First-principles data

* SrBi2Ta2O9 in Aea2, (010) surface, ending in half a plane of O over Ta, from the bulk band edges: r2SCAN E_vac − E_VBM 8.75 eV
* MgSc2O4 (magnesium scandium oxide) in Cmce: r2SCAN0 calculated bandgap 6.32 eV
* crystalline NbTi on amorphous ZrO2 with 2 O/nm² between them: r2SCAN (remark: a learned potential made the glass) electrode work function (WF) after interface cleavage 4.239 eV, unrelaxed W_sep 3.703 J m-2
* SrCa2BiP (strontium calcium bismuth phosphide) in P4/mmm: r2SCAN+rVV10 shifted to the HSE06 gap calculated offset of the absorption onset above the band gap 0.11 eV, threshold energy for direct absorption of 10 per micrometer 1.36 eV, direct-transition absorption coefficient α(589 nm) 27 per μm, theoretical maximum power conversion efficiency of a 0.5 μm thick solar cell from direct absorption 8.6 %
* Mn3F8·12H2O in P-1: r2SCAN+U+rVV10 single-crystal elastic constant C44 12.3 GPa, single-crystal elastic constant C55 13.6 GPa, single-crystal elastic constant C66 11.6 GPa, single-crystal elastic constant C14 2.1 GPa, single-crystal elastic constant C15 -4.8 GPa, single-crystal elastic constant C16 -4.2 GPa
* Zr2Ta3Ir intermetallic in P63/mmc: r2SCAN ΔEf -0.41 eV per atom
* La2ZnTiO6 (lanthanum zinc titanium oxide) in P21/c, point defect Mg(La), in the growth that favours it most: r2SCAN with HSE06 band edges defect formation enthalpy with the Fermi energy at midgap 1.25 eV
* CdZn2Te3 in Cc, Te on Cd's site, in the growth that favours it most: r2SCAN+rVV10 with HSE06 band edges energy of formation for net charge +2 with the electron chemical potential at the VBM 1.13 eV, energy of formation for net charge +1 with the electron chemical potential at the VBM 1.24 eV, energy of formation for net charge 0 with the electron chemical potential at the VBM 1.79 eV, energy of formation for net charge -1 with the electron chemical potential at the VBM 3.13 eV, energy of formation for net charge -2 with the electron chemical potential at the VBM 4.63 eV
* Y2AuAs (yttrium gold arsenide) in Cmcm: r2SCAN real part of the dielectric constant at a wavelength of 633 nm 6.6, imaginary part of the relative permittivity at 633 nm 8.8
* 1T-LiTiS2 in P-3m1: r2SCAN small-sphere absorption in water over the 400–700 nm range 7.0 μm²/μm³, small-sphere absorption in water over the 700–1350 nm range 14 μm²/μm³
* HfTaCu2Ge4 (hafnium tantalum copper germanide) in P4mm: r2SCAN electronic density of states at the Fermi level N(EF) 0.17 per eV per atom
* Rb2KCrOF5 in Fmm2: r2SCAN+U shifted to the HSE06 gap calculated offset of the absorption onset above the band gap 0.15 eV, threshold energy for direct absorption of 10 per micrometer 4.92 eV, direct-transition absorption coefficient α(589 nm) 0.00 per μm, theoretical maximum power conversion efficiency of a 0.5 μm thick solar cell from direct absorption 2.2 %